{"compound": "Hg₀.₁₂₅Mg₀.₈₇₅S/Ge₀.₉₆₈₇₅Sn₀.₀₃₁₂₅ heterojunction, (110) orientation, at the in-plane lattice constant of Ge", "method": "HSE06 + SOC", "valence band step from Ge₀.₉₆₈₇₅Sn₀.₀₃₁₂₅ to Hg₀.₁₂₅Mg₀.₈₇₅S [eV]": -2.712, "calculated band gap of Hg₀.₁₂₅Mg₀.₈₇₅S [eV]": 3.422, "calculated band gap of Ge₀.₉₆₈₇₅Sn₀.₀₃₁₂₅ [eV]": 0.579}